Calculated properties

1. tetragonal ThNi2Si2 (thorium nickel silicide) [P4/nmm, no. 129]: r²SCAN rise of the highest Raman-active line for 1% of linear compression 19.5 cm⁻¹